DFT results

With GGA-PBEsol, we obtain for orthorhombic Co₅Al₂In in #65 a formation enthalpy of -0.2 eV atom⁻¹.